Simulation summary

At the r2SCAN+rVV10 level, amorphous (SnO2)0.864(In2O3)0.136 (remark: a learned potential made the glass) shows a mean Z*_In of 3.41 e, a mean Z*_O of -2.11 e and a mean Z*_Sn of 4.15 e.

According to r2SCAN+rVV10, amorphous (HfO2)0.91(SiO2)0.09 (remark: a learned potential made the glass) has a mean Z*_Hf of 4.98 e, a mean Z*_O of -2.43 e and a mean Z*_Si of 3.60 e.

At the r2SCAN+rVV10 level, amorphous 74.2SiO2·20.8Na2O·5B2O3 (remark: a learned potential made the glass) shows a mean Z*_B of 2.03 e, a mean Z*_Na of 1.07 e, a mean Z*_O of -1.59 e and a mean Z*_Si of 3.07 e.

According to r2SCAN+rVV10, amorphous Hf52Sr39Y9 oxynitride with 7% N (remark: a learned potential made the glass) has a mean Z*_Hf of 4.46 e, a mean Z*_N of -2.84 e, a mean Z*_O of -2.38 e, a mean Z*_Sr of 2.54 e and a mean Z*_Y of 3.65 e.